formula & symmetry & system & functional & result & measured \\
\hline
Sr3As4 & Fdd2 & - & r²SCAN+rVV10 shifted to the HSE06 gap & calculated E_onset − Eg 0.29 eV; direct optical absorption onset E_onset at 10 μm⁻¹ 1.67 eV; α at 589 nm (direct transitions only) 24 per μm; ideal solar cell efficiency for a 0.5 μm thick absorber with direct absorption only 24.6 % & - \\
Ac2GeI2 & R-3m & - & HSE & calculated E_gap 0.87 eV & - \\
Si6CSn4Ge & P1 & at 6 GPa & HSE & calculated E_gap 0.37 eV & - \\
PdF2 & Pbca & - & r²SCAN & shear modulus G 11.8 GPa; elastic modulus (E) 31.7 GPa; transverse contraction ratio 0.34; density ρ 5.74 g/cc; bulk modulus −V(∂P/∂V) 28.6 GPa; universal elastic anisotropy index 8.9 & PdF2 (phase not stated): density 5.8 g/cm³ (293 K) \\